DFT results

## Zr3N2Se2I2 (P-3m1)
r2SCAN+rVV10 results
E_f: -1.62 eV per atom

## SnGeBi2Te5 (P1), P1 configuration, 44% heteroatomic pairs
PET-OMAD-S (machine-learned potential) results
E_f: -0.16 eV per atom

## Rh3Pb7 (Im-3m)
r2SCAN results
E_f: -0.11 eV per atom

## IrReAs2Te2 (P-1)
r2SCAN+rVV10 results
E_f: -0.25 eV per atom

## K2SnO3 (Pnma)
r2SCAN results
E_f: -1.78 eV per atom

## BaCuN (C2/c)
r2SCAN results
E_f: -0.49 eV per atom

## InCl (Fm-3m)
PBE results
E_f: -0.84 eV per atom
expt.: InCl (P213): formation enthalpy = -186 kJ/mol (298 K)

## ZrTaIr6 (Fm-3m)
r2SCAN results
E_f: -0.79 eV per atom

## MgCl2 (Pnma)
vdW-DF-cx results
E_f: -2.04 eV per atom
expt.: MgCl2 (CdCl2 type, R-3m): formation enthalpy = -640 kJ/mol (298 K)

## Mg2CdBi2 (R3m)
r2SCAN results
E_f: -0.16 eV per atom

## Y13Rh4Sb9Te4 (R3)
r2SCAN results
E_f: -1.33 eV per atom

## Cs2Cu3MnO4 (Ibam)
PBE+U results
E_f: -1.05 eV per atom

## ScCuGe (F-43m)
r2SCAN results
E_f: -0.63 eV per atom

## AgCuIn2 (Pmm2)
PBEsol results
E_f: 0.10 eV per atom

## LaAuGe (P63mc)
r2SCAN results
E_f: -0.98 eV per atom

## ThBeAl (P-6m2)
r2SCAN results
E_f: -0.23 eV per atom